According to HSE06, Ca₂V₂O₇ (space group C2/m) has a cell volume (Z = 2) of 325.2 Å³.
According to HSE06, Cu₂BeSiTeS₃ (space group Pc) has a cell volume of 300.8 Å³ and a number of atoms in the cell of 16.